| compound | space group | case | method | remark | result |
|---|---|---|---|---|---|
| CrRhSn2 | Amm2 | - | r2SCAN meta-GGA | - | magnetization M 0.0 μ_B/atom |
| BiNiIn2S6 | P21/m | - | r2SCAN+rVV10 | - | elastic tensor component C11 54.2 GPa; elastic tensor component C12 17.7 GPa; elastic tensor component C13 26.3 GPa; elastic tensor component C22 103 GPa; elastic tensor component C23 27.7 GPa; elastic tensor component C33 72.3 GPa |
| YAgTe2 | P-42_1m | temperature: 300 | HSE06 hybrid DFT | - | c-axis κ_l at T = 300 K obtained by solving the BTE at the HSE06 level 1.12 W/(m K) |
| CaFeP | P4/nmm | - | r2SCAN+rVV10 | - | electric field gradient V_zz at Ca -0.10 ×10²¹ V/m²; EFG asymmetry parameter η at the Ca site 0.00; Ca NQCC (absolute value) 0.099 MHz; highest zero-field quadrupole resonance frequency of the Ca nuclei 0.021 MHz; electric field gradient V_zz at Fe -0.76 ×10²¹ V/m²; EFG asymmetry parameter η at the Fe site 0.00 |
| Ag2ZnSiSe3S | Pmn2_1 | - | DFT (PBEsol) | doubtful | static ε_r 10 |
| Fr3Pu2Cl8 | P-1 | - | r2SCAN+rVV10 shifted to the HSE06 gap | - | theoretical onset energy in excess of the band gap E_g 0.01 eV; linear absorption coefficient (direct transitions, 589 nm) 0.91 per μm |
| AlPO4 | P42/mmc | - | HSE06 hybrid DFT | - | theoretical min. direct gap 5.08 eV |
| RbAuZrS3 | P2_1/m | - | r2SCAN+rVV10 | - | formation energy per atom -1.3 eV/atom |
| Ca2SnPbAsP | P4mm | - | HSE06 hybrid DFT | - | cell volume per atom 27 Å^3/atom |
| ZrVSi on 4H-SiC(0001) | - | - | r2SCAN with HSE06 band edges | this method failed its lab check | barrier height Φ_Bn 1.56 eV; barrier height Φ_Bp 1.58 eV |
| NaTlO | R-3m | - | vdW-DF3-opt1 | - | theoretical E_gap 1.2 eV |
| Y2WO6 (yttrium oxytungstate) | P2_12_12_1 | - | r2SCAN shifted to the HSE06 gap | - | lowest photon energy with direct absorption coefficient α_dir ≥ 1 μm⁻¹ 5.02 eV; theoretical onset energy in excess of the band gap E_g 0.01 eV; lowest photon energy with direct absorption coefficient α_dir ≥ 10 μm⁻¹ 5.26 eV; linear absorption coefficient (direct transitions, 589 nm) 0.00 per μm; ideal solar cell efficiency for a 0.5 μm thick absorber with direct absorption only 0.0 % |